r2SCAN predicts that a (10-10) slab of TiMoC₂ (titanium molybdenum carbide) (P6₃/mmc) has a WF of 3.9 eV. r²SCAN+rVV10 gives a (11-20) slab of V₃Tc₃MnRu intermetallic (R3m) a WF of 4.8 eV. r2SCAN predicts that a (130) slab of Zr₂ZnIn₃ intermetallic (Cmmm) has a WF of 4.3 eV. r2SCAN gives a (110) slab of HfTa₂N (hafnium tantalum nitride) (P4/nmm) a WF of 4.0 eV.